Computed values

formula  space group  functional  remark  result
Sn₂Sb₂Te₄Se  No. 8  r2SCAN  -  unit cell volume (Z = 2) 594.3 Å³; volume per atom 33.01 Å³
monoclinic InGaO₃  No. 12  MACE-MPA-0 (machine-learned potential)  -  unit cell volume (20 atoms) 257.2 Å³; volume per atom 12.86 Å³
Y₄Mg₅  No. 139  r2SCAN  -  unit cell volume 497.9 Å³; number of formula units Z 2
Nd₅GaTe₄  No. 87  r2SCAN+rVV10  -  unit cell volume 624.2 Å³; number of formula units Z 2; volume per atom 31.21 Å³
Tb2Mg3Co2  Cmmm  r2SCAN  -  unit cell volume 310.5 Å³; number of formula units Z 2
CdHfO₃ (cadmium hafnate)  No. 161  PBEsol  doubtful  unit cell volume (hexagonal axes) 378.3 Å³; number of formula units Z 6
Cd₅ZnO₆  No. 12  r2SCAN  -  unit cell volume 299.8 Å³; number of atoms in the cell 24
BiBr3  P63/m  PBE+D3(BJ)  doubtful: it relaxed to a cell whose proportions differ from the given one's by over 8%  unit cell volume 257.8 Å³; number of atoms in the cell 8; volume per atom 32.22 Å³
Cd₄STe₃  No. 160  PBEsol  -  unit cell volume (hexagonal axes) 759.6 Å³; number of formula units Z 3
Mg₃Sb₂ (magnesium antimonide)  No. 115  r2SCAN  -  unit cell volume 146.5 Å³; number of formula units Z 1
Mn2InO4  R3m  r2SCAN+U  -  unit cell volume (hexagonal axes, Z = 3) 256.2 Å³; volume per atom 12.20 Å³
Al5N2P2Sb  R3m  r2SCAN  -  unit cell volume (hexagonal axes, 30 atoms) 520.4 Å³
beta-zinc molybdate  -  LDA  -  unit cell volume 126.1 Å³; number of formula units Z 2
LuNi₄Al  No. 216  optB88-vdW  -  unit cell volume (24 atoms) 321.7 Å³; volume per atom 13.40 Å³
NaLiNb4O10  C2/m  SevenNet-l3i5 (machine-learned potential)  -  unit cell volume 406.7 Å³; number of formula units Z 2
RuSe₂ (ruthenium diselenide)  No. 58  LDA  -  unit cell volume (Z = 2) 105.5 Å³; volume per atom 17.59 Å³